compound, space group, system, method, result
Cu2MoO5, #12, -, r²SCAN+U, stabilization energy of the best altermagnetic state over the best non-altermagnetic state -5.6 meV per magnetic atom
MgCuZn3, #63, -, r2SCAN meta-GGA, smallest copper–copper separation d_min 2.45 angstrom; Cu–Zn nearest-neighbor distance 2.49 angstrom; smallest zinc–zinc separation d_min 2.49 angstrom; Mg–Zn nearest-neighbor distance 2.83 angstrom
ordered Ta0.75Nb0.25VO5, #6, -, r2SCAN meta-GGA, mass density 4.18 g cm⁻³
BaZn(SeO4)2, #148, -, r2SCAN meta-GGA, square root of the c-axis mean-square displacement (MSD) of Ba at 298 K 0.121 angstrom; rms vibrational amplitude of barium in a direction perpendicular to c at 298 K 0.101 angstrom; square root of the c-axis mean-square displacement (MSD) of Zn at 298 K 0.100 angstrom; rms vibrational amplitude of zinc in a direction perpendicular to c at 298 K 0.091 angstrom; square root of the c-axis mean-square displacement (MSD) of Se at 298 K 0.092 angstrom; rms vibrational amplitude of selenium in a direction perpendicular to c at 298 K 0.078 angstrom
AuTi4S8, #216, -, r2SCAN meta-GGA, interband imaginary permittivity ε″ at 3 eV 5.8; interband imaginary permittivity ε″ at 5 eV 10
ZnC2O4, P21/c, -, r²SCAN+rVV10, K_0 63 GPa
Pb5SnSe6, #12, -, r²SCAN with spin–orbit coupling, valence-band spin splitting 0.00 meV; spin-splitting coefficient α_VB 0.00 eV Å; conduction band spin-splitting energy 0.00 meV; CB spin-splitting coefficient α 0.00 eV Å
In3SiCN3, Pm, on the lattice of Ga3SiCN3, HSE06 hybrid DFT, theoretical band gap E_g 3.00 eV
MgTeO3, Pnma, -, r²SCAN+U, V/N 12.1 Å3/atom
HgIn4Se3, #31, -, r²SCAN+rVV10, V/N 32.2 Å3/atom
Y2MgCBi, P4/mmm, -, r2SCAN meta-GGA, Fermi-level DOS including spin-orbit effects 0.34 per eV per atom
MgSn3Zn2O6, #35, -, r²SCAN+D3(BJ), ΔH_f -1.50 eV per atom